Simulation summary

| Compound | Symmetry | Method | Result |
|---|---|---|---|
| Ag8 Pd1 | I4/mmm | EAM (force field) | unit cell volume 302.1 Å³; number of atoms in the cell 18 |
| S1 Sc4 Se5 | C2/m | DFT (r2SCAN) | volume of the unit cell 477.4 Å³; number of atoms in the cell 20; volume per atom 23.87 Å³ |
| γ-CuBr | F$\bar{4}$3m | PBEsol+SOC | unit cell volume 174.2 Å³; number of atoms in the cell 8 |
| P2 Pb1 Si1 | R3m | PET-OMAD-S+D3(BJ) (machine-learned potential) | unit cell volume (hexagonal axes) 288.9 Å³; number of formula units Z 3; volume per atom 24.07 Å³ |